Computed values

formula  space group  experiment  theory  result
orthorhombic potassium metatitanate (K<sub>2</sub>TiO<sub>3</sub>)  Pna2<sub>1</sub>, no. 33  -  DFT-r2SCAN  electronic part of the relative permittivity (ε<sub>el</sub>) 2.80
hexagonal CsSeTl  P6<sub>3</sub>mc, no. 186  -  DFT-r2SCAN  electronic part of the relative permittivity (ε<sub>el</sub>) 5.44; minimum optical phonon frequency at q = 0 25 cm^-1; maximum phonon frequency ω<sub>max</sub> at Γ (with NAC) 141 cm^-1; average polar-mode frequency ⟨ω⟩ 98 cm^-1
tetragonal tungsten oxytribromide (WOBr<sub>3</sub>)  P4<sub>2</sub>/mnm, no. 136  -  DFT-r2SCAN  electronic part of the relative permittivity (ε<sub>el</sub>) 5.69; lowest optical phonon frequency -41 cm^-1; maximum phonon frequency ω<sub>max</sub> at Γ (with NAC) 741 cm^-1; greatest of the three principal refractive indices 2.75; largest principal value of Z*(W) 11.81 e
monoclinic Cl<sub>4</sub>ISc  C2/m, no. 12  -  DFT-r2SCAN  electronic part of the relative permittivity (ε<sub>el</sub>) 3.82
monoclinic vanadium pentoxide (V<sub>2</sub>O<sub>5</sub>)  C2, no. 5  V2O5 (Pmmn): electronic permittivity 4  DFT-r2SCAN  electronic part of the relative permittivity (ε<sub>el</sub>) 6.87; lowest optical phonon frequency -149 cm^-1; maximum phonon frequency ω<sub>max</sub> at Γ (with NAC) 1053 cm^-1; greatest of the three principal refractive indices 2.64; largest principal value of Z*(V) 9.70 e
monoclinic Ca<sub>2</sub>O<sub>6</sub>PdTi  P2<sub>1</sub>/m, no. 11  -  DFT-r2SCAN  electronic part of the relative permittivity (ε<sub>el</sub>) 8.13; minimum optical phonon frequency at q = 0 108 cm^-1; maximum phonon frequency ω<sub>max</sub> at Γ (with NAC) 764 cm^-1; average polar-mode frequency ⟨ω⟩ 144 cm^-1
NbMoO5Cl  Pm  -  DFT-r2SCAN  electronic part of the relative permittivity (ε<sub>el</sub>) 4.36
orthorhombic potassium stannate (K<sub>2</sub>SnO<sub>3</sub>)  Pnma, no. 62  -  DFT-r2SCAN  electronic part of the relative permittivity (ε<sub>el</sub>) 2.94; minimum optical phonon frequency at q = 0 57 cm^-1; maximum phonon frequency ω<sub>max</sub> at Γ (with NAC) 713 cm^-1